DFT results

Al<sub>2</sub>Sn(BO<sub>3</sub>)<sub>2</sub>F<sub>2</sub> (I4<sub>1</sub>/amd), Sb atom occupying a Sn lattice site, at the allowed chemical potentials that minimize its formation energy; r2SCAN with HSE06 band edges (remark: further charges may be stable); formation energy with Fermi level in mid gap 1.28 eV
Mg<sub>2</sub>InPN<sub>4</sub> (Pmn2<sub>1</sub>), Fe atom occupying a Mg lattice site, chemical potentials set by the host's decomposition products; r2SCAN with HSE06 band edges; formation energy with Fermi level in mid gap -0.10 eV
LiBeN (P2<sub>1</sub>/c), Mg atom occupying a Li lattice site, at the allowed chemical potentials that minimize its formation energy; r2SCAN with HSE06 band edges (remark: further charges may be stable); formation energy with Fermi level in mid gap 0.13 eV
AgMg2GaTe4 (I-42m), Ni on Mg's site, in the growth that favours it most; r2SCAN+rVV10 with HSE06 band edges; formation energy with Fermi level in mid gap 0.77 eV
Bi3InSn2Se8 (C2/m), Bi on In's site, in the growth that favours it most; r2SCAN+rVV10 with HSE06 band edges (remark: further charges may be stable); formation energy with Fermi level in mid gap 0.09 eV
Ge<sub>2</sub>SiO<sub>6</sub> (C2/c), Cl atom occupying an O lattice site, at (0.25, 0.05, 0.71), Wyckoff 8f, defect E<sub>form</sub> minimized over allowed chemical potentials; r2SCAN with HSE06 band edges; formation energy with Fermi level in mid gap 1.20 eV
Cu<sub>2</sub>CdGeSe<sub>2</sub>S<sub>2</sub> (Fmm2), Cd-site vacancy, at the allowed chemical potentials that minimize its formation energy; r2SCAN with HSE06 band edges; formation energy with Fermi level in mid gap 1.05 eV
LaS2 (Pnma), interstitial H, in the growth that favours it most; r2SCAN with HSE06 band edges; formation energy with Fermi level in mid gap 0.73 eV
SrTiO<sub>3</sub> (Imma), Nd atom occupying a Sr lattice site, at the allowed chemical potentials that minimize its formation energy; r2SCAN with HSE06 band edges (remark: By its imaginary polar vibration the perfect crystal would distort at 0 K, and these numbers are for the undistorted form); formation energy with Fermi level in mid gap -1.74 eV
chalcopyrite-type ZnSnSb<sub>2</sub>, Nb atom occupying a Sn lattice site, at the allowed chemical potentials that minimize its formation energy; r2SCAN+rVV10 with HSE06 band edges; formation energy with Fermi level in mid gap 2.30 eV
chalcopyrite BeSiAs<sub>2</sub>, Be-on-Si antisite defect, at the allowed chemical potentials that minimize its formation energy; r2SCAN with HSE06 band edges (remark: further charges may be stable); formation energy with Fermi level in mid gap 0.28 eV
Te-I, interstitial H atom, at the allowed chemical potentials that minimize its formation energy; r2SCAN+rVV10 with HSE06 band edges (remark: further charges may be stable); formation energy with Fermi level in mid gap 1.63 eV
Ca2Bi2Se5 (P-3m1), Sn on Bi's site, in the growth that favours it most; r2SCAN+rVV10 with HSE06 band edges; formation energy with Fermi level in mid gap 0.40 eV
CuTiPSe<sub>5</sub> (P-1), Pr atom occupying a Cu lattice site, 2i site, fractional coordinates 0.04, 0.35, 0.37, growth regime where this defect forms most readily; r2SCAN+rVV10 with HSE06 band edges (remark: further charges may be stable); formation energy with Fermi level in mid gap 1.43 eV
MoSeS (P-3m1), Nb on Mo's site, in the growth that favours it most; r2SCAN+rVV10 with HSE06 band edges (remark: further charges may be stable); formation energy with Fermi level in mid gap -0.24 eV
Ga7BN8 (Cm), N on B's site, in the growth that favours it most; r2SCAN with HSE06 band edges; formation energy with Fermi level in mid gap 6.21 eV
Mg<sub>4</sub>Te<sub>3</sub>S (Pmn2<sub>1</sub>), Tb atom occupying a Mg lattice site, 4b position, fractional coordinates 0.23, 0.68, 0.0, optimal growth conditions for forming the defect; r2SCAN+rVV10 with HSE06 band edges (remark: further charges may be stable); formation energy with Fermi level in mid gap 0.55 eV
Cu<sub>2</sub>CdSnSe<sub>2</sub>S<sub>2</sub> (C2), S-site vacancy, at the allowed chemical potentials that minimize its formation energy; r2SCAN with HSE06 band edges (remark: further charges may be stable); formation energy with Fermi level in mid gap 0.96 eV
UO<sub>2</sub>Cl<sub>2</sub> (Pnma), N atom occupying an O lattice site, 4c site (0.33, 0.25, 0.29), in equilibrium with the host's decomposition products; r2SCAN with HSE06 band edges (remark: further charges may be stable); formation energy with Fermi level in mid gap 4.14 eV
LaSb<sub>3</sub>O<sub>9</sub> (Cmcm), F atom occupying an O lattice site, at (0, 0.16, 0.62), Wyckoff 8f, defect E<sub>form</sub> minimized over allowed chemical potentials; r2SCAN with HSE06 band edges (remark: further charges may be stable); formation energy with Fermi level in mid gap 0.15 eV
MgCd<sub>2</sub>ZnSe<sub>4</sub> (I-4), Cd-on-Zn antisite defect, at the allowed chemical potentials that minimize its formation energy; r2SCAN+rVV10 with HSE06 band edges; formation energy with Fermi level in mid gap 0.04 eV
GeAt<sub>4</sub>O<sub>12</sub> (P-1), O interstitial, chemical potentials set by the host's decomposition products; r2SCAN with HSE06 band edges; formation energy with Fermi level in mid gap 1.67 eV
BeZnGe<sub>2</sub>As<sub>4</sub> (I-42m), O atom occupying an As lattice site, at the allowed chemical potentials that minimize its formation energy; r2SCAN with HSE06 band edges (remark: further charges may be stable); formation energy with Fermi level in mid gap 3.99 eV
Bi5O7(NO3) (P21/c), O vacancy, site 4e at 0.48 0.74 0.72, in equilibrium with the phases into which the crystal would decompose; r2SCAN with HSE06 band edges (remark: further charges may be stable); formation energy with Fermi level in mid gap 2.29 eV
GeSiS<sub>3</sub> (P2<sub>1</sub>/c), Si-on-Ge antisite defect, at the allowed chemical potentials that minimize its formation energy; r2SCAN+rVV10 with HSE06 band edges (remark: further charges may be stable); formation energy with Fermi level in mid gap 1.58 eV
Cd<sub>2</sub>Sn<sub>2</sub>AsP<sub>3</sub> (C2), Cd-site vacancy, at the allowed chemical potentials that minimize its formation energy; r2SCAN+rVV10 with HSE06 band edges (remark: further charges may be stable); formation energy with Fermi level in mid gap 2.11 eV
BaYAgTe3 (Cmcm), Zr on Y's site, in the growth that favours it most; r2SCAN+rVV10 with HSE06 band edges (remark: further charges may be stable); formation energy with Fermi level in mid gap 0.51 eV
Mg4HgS5 (R3m), interstitial H, in the growth that favours it most; r2SCAN with HSE06 band edges; formation energy with Fermi level in mid gap 1.21 eV
SrBe<sub>2</sub>N<sub>2</sub> (I4/mcm), S atom occupying a N lattice site, at the allowed chemical potentials that minimize its formation energy; r2SCAN with HSE06 band edges; formation energy with Fermi level in mid gap 2.50 eV
TiFeRuSi (F-43m), As atom occupying a Si lattice site, at the allowed chemical potentials that minimize its formation energy; r2SCAN with HSE06 band edges; formation energy with Fermi level in mid gap 1.64 eV
NaBr·2H<sub>2</sub>O (P2<sub>1</sub>/c), H-site vacancy, Wyckoff position 4e (0.37, 0.51, 0.24), at the chemical potential limit most favorable to the defect; r2SCAN+rVV10 with HSE06 band edges; formation energy with Fermi level in mid gap 1.14 eV
Ag<sub>2</sub>CdSnSe<sub>2</sub>S<sub>2</sub> (Fmm2), Sn-site vacancy, at the allowed chemical potentials that minimize its formation energy; r2SCAN+rVV10 with HSE06 band edges; formation energy with Fermi level in mid gap 2.56 eV